Crystal & Symmetry & Case & observed & Functional & Remark & Result \\
\hline
TlNa2AgO2 & I4/mmm & - & - & MACE-MPA-0 (machine-learned potential) & without LO-TO splitting & top optical phonon 431 cm-1 \\
GdTbO2Br2 & P4mm & - & - & r2SCAN+rVV10 shifted to the HSE06 gap & - & refractive index at long wavelengths 2.00; electronic permittivity 3.98; refractive index at 589 nm 2.03; birefringence at long wavelengths 0.086; birefringence at 589 nm 0.091; Abbe number 40 \\
thiospinel Lu2FeS4 & - & - & - & r2SCAN & - & bulk over shear modulus 2.37; longitudinal sound speed 4.52 km/s; transverse sound speed 2.35 km/s; mean sound speed 2.63 km/s; Debye temperature 277 K; minimum lattice thermal conductivity 0.64 W/(m K) \\
Cu5As2 & Ibam & (121) face & - & r2SCAN & - & surface energy 0.5 J/m2 \\
NiSb2(010)/Li3Sb(110) junction & - & - & - & r2SCAN+rVV10 & - & shortest distance across 2.52 Å; interface dipole 0.473 eV \\
Rb4AuHBr2 & P2/m & - & - & r2SCAN+rVV10 & - & field gradient Vzz (H) -0.007 ×10²¹ V/m²; quadrupole coupling size (H) 0.0005 MHz; highest NQR line (H) 0.0004 MHz \\
P-3m1 MgBe2N2(0001) on R-3 MgTiO3(0001) & - & - & - & r2SCAN+rVV10 with HSE06 band edges & - & valence offset (film less substrate) 3.93 eV; conduction offset (film less substrate) 4.09 eV \\
ordered Rb0.5Li0.5CeSe2 & Cmcm & - & - & r2SCAN+rVV10 & - & quadrupole coupling size (Li) 0.058 MHz; highest NQR line (Li) 0.029 MHz \\
CsNaS & R-3m & - & - & r2SCAN & doubtful & hole mass (harmonic mean over directions) 4.318 m_e \\
V4W5 & C2/m & (001) face, 19.5 Å film & - & r2SCAN & - & density of states within about 0.2 eV of the Fermi level 0.772 states/eV per atom \\
BaTeS3 & Pnma & - & - & r2SCAN & - & energy of formation -1.1 eV/atom \\
Ni2NbAl & Fm-3m & - & - & HSEsol & - & net moment 0.0 μB/atom \\
Bi2Te3(0001)/KInTe2(100) junction & - & - & - & r2SCAN+rVV10 & - & work of separation 0.211 J/m²; shortest distance across 3.71 Å; interface dipole -0.0141 eV \\
BaAuGa2Ge & I-4m2 & - & - & r2SCAN & - & states at Fermi level with spin-orbit coupling 0.37 per eV per atom \\
MgHfO3 & R3c & - & - & r2SCAN & - & mean electron mass 2.10 m_e \\
Sr2PdAu3Ge4 & P-4m2 & - & - & r2SCAN & - & plasma frequency 4.95 eV; rms Fermi velocity 6.71 ×10⁵ m/s; resistivity times mean free path 14.3 ×10⁻¹⁶ Ω m²; lowest plasma frequency 3.55 eV; highest plasma frequency 5.53 eV; resistivity times mean free path along best axis 11.4 ×10⁻¹⁶ Ω m² \\
Ba2LaFe2O7 & I4/mmm & - & - & r2SCAN+U & - & bulk modulus 132 GPa \\
HfCoNiAl & F-43m & - & - & r2SCAN & - & unscreened plasma energy of free electrons 3.49 eV; lowest plasmon 16.63 eV; sunlight absorbed by an opaque piece 52 %; daylight through a 10 nm film 21 %; mean interband ε2 from 800 to 2500 nm 14 \\
BaSr2Ti3O9 & P-3m1 & +0.8% uniaxial strain along [11-20] & - & SevenNet-0 (machine-learned potential) & - & energy relative to the unstrained cell 0.616 meV/atom; uniaxial stress, positive in tension 1.968 GPa \\
Er2H2I3Cl & P3m1 & - & - & r2SCAN+rVV10 & 4f levels left out & energy above hull 14 meV/atom; density 6.50 g/cm³; formation energy with spin-orbit coupling -1.529 eV/atom \\
Na2Li2CaP2 & R-3m & on the lattice of Na2Li2SrP2 & - & WC & - & lowest optical phonon at the zone centre (negative if imaginary) 115.8 cm⁻¹ \\
amorphous Si38Se62 & - & - & - & r2SCAN+rVV10 & a learned potential made the glass & density 3.20 g/cm³ \\
FeRuO4 & P21/c & (11-1) face, terminated by 0.25 O (out of O) over O, from the bulk band edges & - & r2SCAN & - & surface electron affinity 6.5 eV \\
Cr2Co3Ir3 & Pm & - & - & r2SCAN & - & energy of formation -0.1 eV/atom \\
Ni(BF4)F & C2/c & - & - & r2SCAN+U & - & highest phonon frequency 1169 cm-1; highest longitudinal phonon frequency at gamma 1169 cm-1; mean phonon frequency 413 cm-1; Debye temperature of the mean phonon frequency 793 K; widest phonon gap 196 cm-1; zero point energy 76.9 meV/atom \\
Cs5HF4 & C2/m & - & - & r2SCAN-L & - & energy of formation -2.3 eV/atom \\
Cs3ReCl2F6 & C2/m & - & - & r2SCAN & - & site moments (Re) 0.91 μB \\
Ge2Se3S & Cm & - & - & r2SCAN+rVV10 & - & mean on site force constant (Ge) 236 N/m; mean on site force constant (Se) 128 N/m; mean on site force constant (S) 143 N/m \\
FeCo4Pt5 & Pmmm & - & - & r2SCAN & - & net moment 1.3 μB/atom \\
ScInGa2 & P4/mmm & - & - & r2SCAN & - & nearest neighbours (In–Ga) 2.97 Å; nearest neighbours (Sc–Ga) 2.97 Å \\
Cu3Au-type Pt3Cd & - & - & a = 3.977 Å (α', ordered Cu3Au type) & r2SCAN & - & density 18.03 g/cm³; mean distance to the nearest neighbour 2.832 Å; lattice constant a 4.005 Å; mean distance from the Cd site to its 12 nearest neighbours 2.832 Å \\
Xe(110)/CaSe(100) junction, lattice match 2 & - & - & - & r2SCAN+rVV10 & - & work of separation 0.146 J/m²; shortest distance across 3.49 Å; interface dipole -0.246 eV \\